{"compound": "monoclinic NbNpO4", "space_group": "C2/c", "method": "r²SCAN", "bulk elastic modulus [GPa]": 127}
{"compound": "monoclinic C32H20Cl4Cu2N2O8", "space_group": "C2/m", "method": "r2SCAN+rVV10", "bulk elastic modulus [GPa]": 13}
{"compound": "trigonal AlFe8Nb2Ta", "space_group": "P3m1", "method": "r²SCAN", "bulk elastic modulus [GPa]": 167}
{"compound": "monoclinic B10Ba2H2Na2O19", "space_group": "C2", "method": "r²SCAN", "bulk elastic modulus [GPa]": 87}